- hexagonal ferric selenite [P6_3/m, #176], (10-10) slab, top layer O, then Se and 2 O, from the bulk band edges: r2SCAN+U surface ionization potential 7.7 eV
- cubic InNb3 [Pm-3n, #223], point defect Hf_Nb, 1 out of 24: DFT-r2SCAN substitution energy -0.2 eV